{"compound": "Ca3LiO6Os", "space_group": "R-3c, No. 167", "system": "(10-14) slab", "method": "DFT (r2SCAN)", "surface energy [J/m²]": 1.34}
{"compound": "As4O12Sn", "space_group": "Pbcn, No. 60", "system": "(010) slab", "method": "DFT (r2SCAN)", "remark": "perhaps lowered by a distortion", "surface energy [J/m²]": 0.69}
{"compound": "GeHf2SiZn2", "space_group": "Pmn21, No. 31", "system": "(112) slab", "method": "DFT (r2SCAN)", "surface energy [J/m²]": 1.37}
{"compound": "AgGaTeSe", "space_group": "Cc", "system": "(11-1) surface", "method": "DFT (r2SCAN)", "surface energy [J/m²]": 0.32}
{"compound": "CuLuO2", "space_group": "R-3m, No. 166", "system": "(11-20) slab, 6.8 Å slab", "method": "MS1", "remark": "doubtful: it includes the strain energy of another functional's geometry", "surface energy [J/m²]": 1.01}
{"compound": "cubic perovskite BaMoO3", "system": "(111) slab, half a layer of Mo termination above BaO3", "method": "DFT (r2SCAN)", "surface energy [J/m²]": 1.64}
{"compound": "KV4O8", "space_group": "I4/m", "system": "(001) surface, ending in KV4O8 over KV4O8", "method": "DFT (r2SCAN)", "surface energy [J/m²]": 1.11}
{"compound": "B5CSc3", "space_group": "P-62m, No. 189", "system": "(11-21) slab", "method": "DFT (r2SCAN)", "surface energy [J/m²]": 2.40}
{"compound": "C2NdPa", "space_group": "P2/m, No. 10", "system": "(11-3) slab", "method": "DFT (r2SCAN)", "surface energy [J/m²]": 1.02}
{"compound": "RhCu5", "space_group": "P4/mmm", "system": "(110) surface, 5.5 Å film", "method": "DFT-PBEsol", "surface energy [J/m²]": 1.99}
{"compound": "SrPb2Te3", "space_group": "P-3m1", "system": "(11-20) surface, 11.5 Å film", "method": "SevenNet-l3i5 (machine-learned potential)", "surface energy [J/m²]": 0.39}
{"compound": "CuInMgTi", "space_group": "P4mm, No. 99", "system": "(110) slab, 6.4 Å slab", "method": "DFT (r2SCAN)", "surface energy [J/m²]": 1.18}
{"compound": "SrPd8Cu4", "space_group": "I4/mmm", "system": "(112) surface", "method": "DFT (r2SCAN)", "surface energy [J/m²]": 1.56}
{"compound": "MnFeF5", "space_group": "C2/c", "system": "(010) surface", "method": "r2SCAN+U", "surface energy [J/m²]": 0.55}
{"compound": "In6Rh3Te", "space_group": "Fmm2, No. 42", "system": "(010) slab", "method": "DFT (r2SCAN)", "surface energy [J/m²]": 1.01}
{"compound": "CsCdAsO4", "space_group": "P21/m", "system": "(10-1) surface", "method": "DFT (r2SCAN)", "surface energy [J/m²]": 0.32}
{"compound": "MoSi4W", "space_group": "P4/mmm, No. 123", "system": "(102) slab", "method": "DFT (r2SCAN)", "surface energy [J/m²]": 2.48}
{"compound": "Rb2TeO3", "space_group": "P-3", "system": "(10-12) surface", "method": "DFT (r2SCAN)", "surface energy [J/m²]": 0.27}
{"compound": "Fe2(SeO3)3", "space_group": "P63/m", "system": "(10-10) surface, ending in O over Se and 2 O", "method": "r2SCAN+U", "surface energy [J/m²]": 0.41}
{"compound": "TlF (thallium monofluoride)", "space_group": "Fm-3m, No. 225", "system": "(110) slab", "method": "r2SCAN+rVV10", "remark": "perhaps lowered by a distortion", "surface energy [J/m²]": 0.21}
{"compound": "NaCl-type gadolinium monotelluride", "system": "(111) slab, half a layer of Te termination above Gd", "method": "r2SCAN+rVV10", "surface energy [J/m²]": 1.01}
{"compound": "AgZnInTe3", "space_group": "C2221", "system": "(201) surface", "method": "DFT (r2SCAN)", "surface energy [J/m²]": 0.34}
{"compound": "Gd3Zn11", "space_group": "Immm, No. 71", "system": "(011) slab, half a layer of Zn termination above Zn and Zn", "method": "DFT (r2SCAN)", "surface energy [J/m²]": 1.23}
{"compound": "Pd5Se", "space_group": "C2/m, No. 12", "system": "(10-1) slab", "method": "DFT (r2SCAN)", "surface energy [J/m²]": 0.98}
{"compound": "Ca2ZrO4", "space_group": "Pbam", "system": "(101) surface", "method": "DFT (r2SCAN)", "surface energy [J/m²]": 1.21}
{"compound": "AgCuZnSiS4", "space_group": "I-4", "system": "(112) surface", "method": "DFT (r2SCAN)", "surface energy [J/m²]": 0.55}
{"compound": "As2MnPdSr", "space_group": "I-4m2, No. 119", "system": "(100) slab, 6.2 Å slab", "method": "DFT (r2SCAN)", "remark": "doubtful", "surface energy [J/m²]": 1.08}
{"compound": "Fe9Sc2Th", "space_group": "R-3m, No. 166", "system": "(10-14) slab", "method": "DFT (r2SCAN)", "surface energy [J/m²]": 2.08}
{"compound": "Cd2CuInSe4", "space_group": "I-42m, No. 121", "system": "(001) slab", "method": "r2SCAN+rVV10", "surface energy [J/m²]": 0.63}
{"compound": "IrNbZn", "space_group": "P-62m, No. 189", "system": "(11-21) slab", "method": "DFT (r2SCAN)", "surface energy [J/m²]": 2.04}
{"compound": "ReB3", "space_group": "P63/mmc", "system": "(10-14) surface", "method": "DFT (r2SCAN)", "surface energy [J/m²]": 2.15}
{"compound": "As16Be7Ge8Os", "space_group": "P1, No. 1", "system": "(02-1) slab", "method": "DFT (r2SCAN)", "surface energy [J/m²]": 0.83}